First-principles data

cubic perovskite BaNbO3 (Pm-3m, #221)
functional: r²SCAN
C11: 346 GPa
C12: 105 GPa
C44: 86.9 GPa

HfPd2Zn (Fm-3m)
functional: r²SCAN
C11: 186 GPa
C12: 155 GPa
C44: 57.1 GPa

SrAg3Zn2 (Cmcm, #63)
functional: r²SCAN
C11: 77.0 GPa
C12: 40.6 GPa
C13: 40.4 GPa
C22: 97.4 GPa
C23: 55.1 GPa
C33: 103 GPa

Y3Zn2Ga4 (C2/m, #12)
functional: r²SCAN
C44: 68.9 GPa
C55: 39.6 GPa
C66: 72.7 GPa
C15: -22.2 GPa
C25: 8.9 GPa
C35: -24.7 GPa

HfZrPd2 (Amm2, #38)
functional: r²SCAN
C44: 8.1 GPa
C55: 76.9 GPa
C66: 76.2 GPa

YAu2In (P63/mmc)
functional: r²SCAN
C11: 160 GPa
C12: 90.1 GPa
C13: 66.8 GPa
C33: 164 GPa
C44: 36.8 GPa

C6H12F6O8S4Sr (C2/c)
functional: r2SCAN+rVV10
C46: -1.1 GPa

TlBSe3 (Cc, #9)
functional: r²SCAN
C46: -3.0 GPa

Pd9Bi2Sb (P4/mmm, #123)
functional: r²SCAN
C11: 174 GPa
C12: 128 GPa
C13: 129 GPa
C33: 176 GPa
C44: 30.3 GPa
C66: 29.0 GPa

MgZr4InC2 (P-6m2, #187)
functional: r²SCAN
C11: 241 GPa
C12: 63.0 GPa
C13: 43.7 GPa
C33: 190 GPa
C44: -0.6 GPa

Ca2Rh5InP2 (P4/mbm)
functional: r²SCAN
C11: 194 GPa
C12: 91.8 GPa
C13: 104 GPa
C33: 260 GPa
C44: 66.1 GPa
C66: 65.2 GPa

Y7Ru2Te2 (Imm2, #44)
functional: r²SCAN
C44: 31.4 GPa
C55: 39.5 GPa
C66: 40.0 GPa

NiMn2V3(PO4)6 (R3, #146)
functional: r2SCAN+U
C15: -0.3 GPa

Sm3AgSiS7 (P6_3, #173)
functional: r²SCAN
C11: 122 GPa
C12: 41.3 GPa
C13: 52.9 GPa
C33: 125 GPa
C44: 36.9 GPa

Ti4CoZn3 (P4/mmm, #123)
functional: r²SCAN
C11: 175 GPa
C12: 72.5 GPa
C13: 124 GPa
C33: 123 GPa
C44: 109 GPa
C66: 79.3 GPa

LaAu8Al2 (P-1)
functional: r²SCAN
C24: -5.3 GPa
C25: 3.0 GPa
C26: -7.4 GPa
C34: 9.6 GPa
C35: 5.8 GPa
C36: -3.3 GPa

Bi5Ru2O12 (C2/m, #12)
functional: r²SCAN
C44: 44.7 GPa
C55: 32.4 GPa
C66: 48.7 GPa
C15: 37.2 GPa
C25: 6.8 GPa
C35: 4.1 GPa

TiTa4B6 (Cmmm)
functional: r²SCAN
C11: 608 GPa
C12: 122 GPa
C13: 166 GPa
C22: 607 GPa
C23: 159 GPa
C33: 520 GPa

La4Pd3Al (Pmm2, #25)
functional: r²SCAN
C11: 76.9 GPa
C12: 49.5 GPa
C13: 49.0 GPa
C22: 81.0 GPa
C23: 53.2 GPa
C33: 72.4 GPa

NiBi2 (C2/m, #12)
functional: r²SCAN
C44: 27.4 GPa
C55: 11.4 GPa
C66: 14.3 GPa
C15: -4.4 GPa
C25: -0.7 GPa
C35: -6.3 GPa

Au2AlBi (R-3m)
functional: r²SCAN
C11: 144 GPa
C12: 71.7 GPa
C13: 79.2 GPa
C33: 102 GPa
C44: 33.2 GPa
C14: 16.0 GPa

Sr2UO5 (P21/c)
functional: r²SCAN
C44: 33.0 GPa
C55: 24.0 GPa
C66: 48.3 GPa
C15: 3.1 GPa
C25: -2.8 GPa
C35: -0.4 GPa

Zr6RhIn2 (P-62m)
functional: r²SCAN
C11: 171 GPa
C12: 83.6 GPa
C13: 74.3 GPa
C33: 166 GPa
C44: 57.2 GPa

AgCuZnSnSe4 (I-4)
functional: r2SCAN+rVV10
C11: 78.4 GPa
C12: 54.3 GPa
C13: 53.9 GPa
C33: 78.0 GPa
C44: 27.2 GPa
C66: 29.5 GPa